- wurtzite gallium mononitride [P63mc], Al_{Ga}-F_{N} complex: r2SCAN lowest energy found relative to the nearest pair (charge +2, 3.23 Å apart) -0.05 eV, lowest energy found relative to the nearest pair (charge +2, 3.73 Å apart) -0.04 eV, lowest energy found relative to the nearest pair (charge +2, 3.74 Å apart) -0.04 eV, lowest energy found relative to the nearest pair (charge +2, 4.54 Å apart) -0.03 eV